Simulation summary

1. trigonal LaIn2Ge2 [No. 164]: r²SCAN energy above hull 8 meV/atom, cohesive energy 3.76 eV/atom, states at Fermi level 0.37 per eV per atom, unenhanced Sommerfeld coefficient 4.40 mJ/(mol K²), density 6.53 g/cm³
2. cubic RhPtAgSn [No. 216]: r²SCAN energy above hull 83 meV/atom, cohesive energy 4.55 eV/atom, states at Fermi level 0.64 per eV per atom, unenhanced Sommerfeld coefficient 6.04 mJ/(mol K²), density 13.29 g/cm³, formation energy with spin-orbit coupling -0.219 eV/atom
3. Mn2FeGa [Fm-3m]: r²SCAN energy above hull 63 meV/atom, cohesive energy 3.58 eV/atom, states at Fermi level 0.56 per eV per atom, unenhanced Sommerfeld coefficient 5.24 mJ/(mol K²), density 7.39 g/cm³
4. tetragonal YHfZn2 [No. 123]: r²SCAN energy above hull 64 meV/atom, cohesive energy 3.63 eV/atom, states at Fermi level 0.66 per eV per atom, unenhanced Sommerfeld coefficient 6.20 mJ/(mol K²), density 8.31 g/cm³, formation energy with spin-orbit coupling -0.279 eV/atom
5. monoclinic Na2ThPuSe4 [No. 10]: r2SCAN+rVV10 energy above hull 37 meV/atom, cohesive energy 4.65 eV/atom, states at Fermi level 0.29 per eV per atom, unenhanced Sommerfeld coefficient 5.44 mJ/(mol K²), density 6.53 g/cm³, formation energy with spin-orbit coupling -1.740 eV/atom
6. tetragonal ScTaCo2 [No. 123]: r²SCAN energy above hull 0.0 meV/atom, cohesive energy 5.64 eV/atom, states at Fermi level 0.50 per eV per atom, unenhanced Sommerfeld coefficient 4.76 mJ/(mol K²), density 9.47 g/cm³, formation energy with spin-orbit coupling -0.284 eV/atom
7. monoclinic Ni7In2GaAs2 [No. 12]: r²SCAN energy above hull 102 meV/atom, cohesive energy 4.01 eV/atom, states at Fermi level 0.37 per eV per atom, unenhanced Sommerfeld coefficient 10.4 mJ/(mol K²), density 8.20 g/cm³
8. PdPt5Cu4 [P4/mmm]: r²SCAN energy above hull 30 meV/atom, cohesive energy 4.94 eV/atom, states at Fermi level 1.06 per eV per atom, unenhanced Sommerfeld coefficient 25.1 mJ/(mol K²), density 16.08 g/cm³, formation energy with spin-orbit coupling -0.120 eV/atom